First-principles data

## CoSi2(111) covered by ScSe(100)
r2SCAN+rVV10 results
work of separation W_sep: 1.82 J/m2
shortest interatomic distance across the interface: 2.59 angstrom
contact potential difference V_CPD: -2.10 eV

## ZnIn2S2Se2 in #1, P = 8 GPa
r²SCAN results
remark: without LO-TO splitting
ω_max(Γ): 353 cm^-1

## MnN (manganese mononitride) in #5, (010) slab
RPBE results
energy of hydrogen adsorption with the revised Perdew–Burke–Ernzerhof (RPBE) functional: -0.67 eV
ΔE_ads(OH) at the RPBE level: -0.35 eV
RPBE adsorption energy difference ΔE_H − ΔE_OH: -0.31 eV

## magnesium palladium aluminum germanide (Mg3PdAl3Ge2) in #189
r²SCAN results
rigidity modulus: 46.1 GPa
tensile modulus: 117 GPa
lateral contraction ratio ν: 0.27
density ρ: 4.27 g/cm3
modulus of hydrostatic compression: 84.1 GPa
universal anisotropy factor A_U: 0.01

## ZrPt intermetallic in #221
r²SCAN results
small-sphere absorption in water over the 400–700 nm range: 30 μm²/μm³
small-sphere absorption in water over the 700–1350 nm range: 3.9 μm²/μm³

## NdB3O6 in C2/c
r2SCAN shifted to the HSE06 gap results
RI at 589 nm (13° from the c axis): 1.70
refractive index for 589 nm light polarised at an angle of 49° to the a-axis: 1.77
refractive index for 589 nm light polarised parallel to the b-axis: 1.78
measured: refractive index 1.725 (at 589 nm, least principal value)

## RaCoO2Br in #63
HSE results
largest absolute integrated magnetization in any Co atomic sphere: 1.73 μB

## Ba2CaMgAl2F14 in C2/c, at 300 K
r²SCAN results
lattice thermal conductivity along the a axis within a single 100 nm grain: 1.2 W m-1 K-1
lattice thermal conductivity κ_L of an individual 100 nm crystallite along the b axis: 1.6 W m-1 K-1
intragrain lattice thermal conductivity along c for a grain size of 100 nm: 1.2 W m-1 K-1

## BaGe2 (barium digermanide) in #212
r²SCAN results
magnitude of the Ge quadrupole coupling constant: 55.6 MHz
frequency of the uppermost Ge NQR line: 9.27 MHz

## Mg8InSn4 in Pm-3m
r²SCAN results
ε″ (interband, 0.5 eV): 19
ε″ (interband, 0.75 eV): 25
ε″ (interband, 1 eV): 18
ε″ (interband, 1.25 eV): 14
ε″ (interband, 1.5 eV): 15
ε″ (interband, 2 eV): 32

## pseudowollastonite (calcium metasilicate) in #15
r²SCAN results
density of states effective mass for electrons: 0.49 m0
effective conduction band density of states (300 K): 8.5e+18 cm⁻³
energy of the next conduction band above the lowest one: 0.27 eV
hole effective mass m_p*: 5.5 m0
valence-band density-of-states effective mass: 5.5 m0
hole effective density of states (Nv) at 300 K: 3.2e+20 cm⁻³

## K2NbSbO6 in #225
HSE results
theoretical bandgap energy: 4.1 eV

## magnesium cadmium oxide (MgCdO2) in #166
r²SCAN results
formation energy relative to the convex hull: 59 meV per atom
cohesive energy (E_coh): 4.17 eV atom⁻¹
density ρ: 6.27 g/cm3

## Au5Zn2 in C2/c, (001) surface, 3.7 Å film
GGA-PBEsol results
surface energy per unit area: 1.1 J/m2

## FeNiAl2 in P4/mmm
r²SCAN results
CIELAB lightness: 77
CIELAB a*: 2

## γ-molybdenum monocarbide in #187, Zr atom occupying a Mo lattice site (ZrMo), 1 out of 18
r²SCAN results
substitution energy: 0.7 eV